Simulation summary

Within r2SCAN meta-GGA, zinc metavanadate (Pbcn) is found to have a magnetic moment of 0.00 μB per formula unit. barium palladium aluminum oxide (BaPdAl2O5) (C2) was studied in HSE06 hybrid DFT, where its magnetic moment equals 0.00 μB/formula unit. manganese scandium fluoride (MnScF6) (C2/m) was studied in r²SCAN+U (remark: the magnetic order is undecided), where its total spin moment equals 4.0 μB/formula unit. Within r²SCAN+U, CoFe3O6 (R3) is found to have a total magnetic moment per formula unit of 5.0 μB. Within r²SCAN+rVV10, Ag2In2STe3 (C2) is found to have a magnetic moment of 0.00 μB per formula unit. Within SOGGA, MnFe6Ge6 (Immm) is found to have a total spin moment of 14.51 μB/formula unit. Y6Co2In (Immm) was studied in r2SCAN meta-GGA, where its net magnetic moment equals 0.38 μB/formula unit. Within r²SCAN+rVV10, ScGeTe (P4/nmm) is found to have a magnetic moment per formula unit of 0.00 μB. Within DFT (PBE), HfMoWTiO8 (Pm) (remark: another spin order may be lower) is found to have a total magnetization per formula unit of 1.76 μB. Within r²SCAN+rVV10, chromium titanium niobium oxide (CrTiNb2O8) (Imm2) is found to have a net magnetic moment of 0.00 μB per formula unit. NiPtO3 (R-3) was studied in DFT-LDA, where its magnetic moment equals 0.00 μB per formula unit. gallium vanadium oxide (Ga4V2O9) (C2/m) was studied in r²SCAN+U, where its net magnetic moment equals 0.00 μB per formula unit.